Simulation summary

When Ag2Te4O11 (P-1) is calculated with DFT (r2SCAN), the n(O 2p) per atom summed over filled states is 5.0 and the normalized first moment of the occupied O 2p projected density of states about the VBM is -3.44 eV.
We ran DFT (r2SCAN) on PtSbP (No. 198) and found that its n(Pt 5d) per atom summed over filled states is 8.8, its normalized first moment of the occupied Pt 5d projected density of states about the VBM is -4.36 eV, its n(Sb 5s) per atom summed over filled states is 1.7, its normalized first moment of the occupied Sb 5s projected density of states about the VBM is -9.55 eV, its n(Sb 5p) per atom summed over filled states is 3.1 and its normalized first moment of the occupied Sb 5p projected density of states about the VBM is -3.79 eV.
We ran DFT (r2SCAN) on Y$_{2}$O$_{2}$S (No. 194) and found that its n(Y 4d) per atom summed over filled states is 1.4, its normalized first moment of the occupied Y 4d projected density of states about the VBM is -3.01 eV, its n(O 2p) per atom summed over filled states is 4.9, its normalized first moment of the occupied O 2p projected density of states about the VBM is -2.79 eV, its n(S 3p) per atom summed over filled states is 4.8 and its normalized first moment of the occupied S 3p projected density of states about the VBM is -1.54 eV.
When PtTe$_{2}$ (No. 63) is calculated with r2SCAN+rVV10, the n(Pt 5d) per atom summed over filled states is 8.8, the occupied Pt 5d band centre relative to E$_{F}$ is -3.85 eV, the n(Te 5s) per atom summed over filled states is 1.9, the occupied Te 5s band centre relative to E$_{F}$ is -11.92 eV, the n(Te 5p) per atom summed over filled states is 4.1 and the occupied Te 5p band centre relative to E$_{F}$ is -3.86 eV.
We ran r2SCAN+rVV10 on Sn$_{3}$As$_{2}$Te$_{2}$S$_{4}$ (No. 166) and found that its n(Te 5s) per atom summed over filled states is 1.9, its normalized first moment of the occupied Te 5s projected density of states about the VBM is -11.72 eV, its n(Te 5p) per atom summed over filled states is 4.0, its normalized first moment of the occupied Te 5p projected density of states about the VBM is -3.41 eV, its n(S 3p) per atom summed over filled states is 4.6 and its normalized first moment of the occupied S 3p projected density of states about the VBM is -3.78 eV.
We ran r2SCAN+rVV10 on (C$_{3}$H$_{6}$O)(Br$_{2}$) (No. 15) and found that its n(Br 4p) per atom summed over filled states is 5.0 and its normalized first moment of the occupied Br 4p projected density of states about the VBM is -1.71 eV.
We ran DFT (r2SCAN) on SrY4Zn5 (P4/mmm) and found that its n(Y 4d) per atom summed over filled states is 2.5, its occupied Y 4d band centre relative to E$_{F}$ is -1.70 eV, its n(Zn 3d) per atom summed over filled states is 9.9 and its occupied Zn 3d band centre relative to E$_{F}$ is -7.19 eV.
When PbIn$_{2}$S$_{4}$ (No. 62) is calculated with DFT (r2SCAN), the n(Pb 6s) per atom summed over filled states is 1.9, the normalized first moment of the occupied Pb 6s projected density of states about the VBM is -6.73 eV, the n(Pb 6p) per atom summed over filled states is 1.4, the n(In 5s) per atom summed over filled states is 0.9, the normalized first moment of the occupied In 5s projected density of states about the VBM is -5.88 eV and the n(In 5p) per atom summed over filled states is 1.6.